| crystal | symmetry | method | result |
|---|---|---|---|
| VIr3 | Pm-3m | DFT-PBEsol | unit cell volume (Z = 1) 54.71 Å³ |
| cubic Cu2O | Pn-3m | PET-OMat-S (machine-learned potential) | unit cell volume (Z = 2) 78.55 Å³ |
| orthorhombic GeSi2Zr | Cmcm | DFT-r2SCAN | conventional cell volume (Z = 4) 295.5 Å³ |
| orthorhombic AlGeNNa2O3 | Pmn21 | DFT-HSE06 | unit-cell volume 204.2 Å³; number of formula units Z 2 |
| Pd3Se2 | R32 | DFT-PBEsol | volume of the conventional unit cell (hexagonal axes) 275.0 Å³; number of formula units Z 3 |
| monoclinic AsBi3S3Te3 | Pm | r2SCAN+D3(BJ) | unit-cell volume 290.5 Å³; number of atoms in the cell 10; volume per atom 29.05 Å³ |
| monoclinic BaMg2Sb2 | C2/m | DFT-PBEsol | unit-cell volume (10 atoms) 316.5 Å³; volume per atom 31.65 Å³ |
| hexagonal C3GaNb4 | P63/mmc | DFT-PBEsol | unit cell volume (Z = 2) 201.6 Å³ |